DFT results

[r2SCAN] trigonal HgSb2O6 (P-31m, trigonal): volume = 13.3 Å³/atom
[r2SCAN] orthorhombic Ru2SrSi2 (Fddd, orthorhombic): density = 5.95 g/cm³, cohesive energy = 5.50 eV/atom, states at Fermi level = 0.21 per eV per atom
[r2SCAN] tetragonal VCu2NaO4 (I-42m, tetragonal), nonmagnetic calculation: density = 4.56 g/cm³, cohesive energy = 4.80 eV/atom
[PBEsol] tetragonal Al4AsSb3 (I-42m, tetragonal), biaxially strained by +2.4% in the (001) plane, cell otherwise fixed (remark: doubtful): static permittivity = 13.8
[PBE] tetragonal Ga2ZnCo (P-42_1m, tetragonal): energy of formation = -0.22 eV/atom
[PBE] tetragonal Pt2Mg4La (P4_2/mnm, tetragonal): density = 6.94 g/cm³, energy above competing phases = 17 meV/atom, cohesive energy = 3.75 eV/atom, states at Fermi level = 0.55 per eV per atom
[r2SCAN] B2 LaMg, uniaxial strain ∥ [001]: -1%: resistivity from phonons at 300 K (in the basal plane) = 59.94 μΩ cm, resistivity from phonons at 300 K (along c) = 62.19 μΩ cm, electron-phonon coupling constant λ = 0.646, electrons' mean free path at 300 K = 2.905 nm
[r2SCAN] MgAgAu (P3m1): density = 10.43 g/cm³, energy above competing phases = 60 meV/atom, cohesive energy = 3.01 eV/atom, states at Fermi level = 0.28 per eV per atom
[r2SCAN] cubic CuNi6MgN2 (Fm-3m, cubic): density = 7.44 g/cm³, energy above competing phases = 59 meV/atom, cohesive energy = 4.42 eV/atom, states at Fermi level = 0.82 per eV per atom
[HSE06] tetragonal CdThSbN (P4/nmm, tetragonal): net moment = 0.00 μB/atom
[r2SCAN] tetragonal ThLa4 (I4/m, tetragonal): energy of formation = 0.03 eV/atom
[VASP (PBEsol with hybrid band edges)] GaAs with an AlAs content of 30% and beryllium doping of 10^19.75 cm⁻³, for a growth temperature of 900 °C and an anion share of 0.6: supersaturation = -0.103 eV
[r2SCAN] tetragonal WSiAs (P4/nmm, tetragonal), at the lattice parameters of NbSiAs: density of states within about 0.2 eV of the Fermi level = 0.491 states/eV per atom, Drude plasma energy (mean over directions) = 4.150 eV, Drude plasma energy (in the basal plane) = 4.391 eV, Drude plasma energy (along c) = 3.622 eV, resistivity times mean free path, ρλ (mean over directions) = 13.40 10⁻¹⁶ Ω m², resistivity times mean free path, ρλ (in the basal plane) = 12.14 10⁻¹⁶ Ω m²
[r2SCAN, of the electrons alone, at long wavelengths] orthorhombic PtCaO3 (Cmcm, orthorhombic): refractive index = 2.528, birefringence = 0.479
[r2SCAN+rVV10] tetragonal TcSI (I-4m2, tetragonal): density = 6.10 g/cm³, cohesive energy = 4.12 eV/atom, states at Fermi level = 0.143 per eV per atom
[r2SCAN+rVV10] Ba2ZnAs2 (Ibam) (remark: without LO-TO splitting): top optical phonon = 197 cm-1
[r2SCAN+rVV10] cubic La3SbS3 (P2_13, cubic): net moment = 0.00 μB/atom
[r2SCAN] tetragonal Re4LaCaSi4C2 (P4/mmm, tetragonal): net moment = 0.00 μB/atom
[r2SCAN+rVV10] hexagonal NbCuSe2 (P6_3mc, hexagonal): density = 7.01 g/cm³, energy above competing phases = 59 meV/atom, cohesive energy = 4.79 eV/atom, states at Fermi level = 0.03 per eV per atom
[r2SCAN+U] cubic CoNiAc2O6 (Fm-3m, cubic): density = 9.28 g/cm³, energy above competing phases = -7 meV/atom, states at Fermi level = 0.01 per eV per atom
[r2SCAN, static, by perturbation theory] tetragonal ReAgO2F4 (P-42_1m, tetragonal): largest static d for like polarisations = 2.47 pm/V, powder-averaged static d = 1.80 pm/V
[LDA] cubic CuY(110) surface (Pm-3m, cubic), 12.1-Å-thick slab: work function = 3.47 eV
[PBE] SiC (P3m1), +1.5% biaxial strain in the (0001) plane, other dimensions held: energy relative to the unstrained cell = 7.878 meV/atom, mean in-plane stress, positive in tension = 7.665 GPa
[LDA] B2 AlIr(110) surface, 6.3-Å-thick slab: mean distance to the nearest neighbour = 2.543 Å, distance between the film's outermost nuclei = 4.391 Å, shortest distance between two atoms = 2.502 Å
[GW (G0W0 from LDA)] zinc blende ZnS: calculated smallest direct gap = 3.396 eV; vs observed: band gap 3.54 eV (β, 300 K)
[r2SCAN] monoclinic LuBaLiS3 (C2/m, monoclinic): net moment = 0.00 μB/atom
[mBJ] tetragonal In3P2Sb (I-4m2, tetragonal): mean electron mass = 0.08 m_e
[r2SCAN] hexagonal Cd3Gd (P6_3/mmc, hexagonal): shear modulus = 17.5 GPa, Young's modulus = 48 GPa
[HSE06] HgF2 (Pnma): calculated band gap = 2.66 eV
[r2SCAN] cubic Pt6NiSi (Fm-3m, cubic): largest atomic moment = 1.16 μB, magnetisation = 0.00 T, size of the spin polarisation at Fermi level = 0.0 %, lead of parallel spins over the best other order = -5 meV per magnetic atom
[HSE06] LiMgTaO4 (Cmcm): volume = 11.6 Å³/atom
[HSE06@PBE] rhombohedral Al2PAs(11-20) surface (R3m, rhombohedral), 3.9-Å-thick slab: calculated band gap = 2.86 eV